Pd2Pt5In (Pbam) was studied in r2SCAN, where its formation energy relative to the convex hull equals 17 meV atom⁻¹, its cohesion energy equals 5.12 eV per atom, its density of states at the Fermi level equals 1.15 per eV per atom, its bare Sommerfeld coefficient equals 21.68 mJ/(mol K²), its density ρ equals 17.31 g cm⁻³ and its DFT+SOC formation energy equals -0.231 eV per atom.

MgSiAs2 (Pna21) was studied in r2SCAN, quasi-harmonic to first order, at constant pressure, with the electrons' part, if any, where its constant-pressure heat capacity C_p at 300 K computed with the r2SCAN functional equals 89.2 J/(mol K).

NdZnIn (P63/mmc) was studied in r2SCAN, where its formation energy relative to the convex hull equals 0.0 meV atom⁻¹, its density of states at the Fermi level equals 0.47 per eV per atom, its bare Sommerfeld coefficient equals 3.33 mJ/(mol K²) and its density ρ equals 7.34 g cm⁻³.

Within r2SCAN, Au₂Ca₈Rh (C2/m, monoclinic) is found to have a formation energy relative to the convex hull of 73 meV atom⁻¹, a cohesion energy of 3.03 eV per atom, a density of states at the Fermi level of 0.89 per eV per atom, a bare Sommerfeld coefficient of 23.0 mJ/(mol K²), a density ρ of 4.19 g cm⁻³ and a DFT+SOC formation energy of -0.413 eV per atom.